Calculated properties

r²SCAN predicts that cubic ZrPdCuGa (F-43m) has a G-modulus of 26.8 GPa, a Young's modulus (Y) of 75.8 GPa, a Poisson ratio (ν) of 0.42, a mass density of 8.76 g/cc, a bulk modulus of elasticity of 152 GPa and an elastic anisotropy index Aᵁ of 3.3.
r²SCAN with spin–orbit coupling predicts that holes in monoclinic ErCl3 (erbium trichloride) (C2/m) has a peak τ-scaled power factor σS²/τ at 300 K of 8.4 ×10¹⁰ W/(m K² s), a peak τ-scaled power factor σS²/τ at 600 K of 15 ×10¹⁰ W/(m K² s) and a peak τ-scaled power factor σS²/τ at 900 K of 19 ×10¹⁰ W/(m K² s).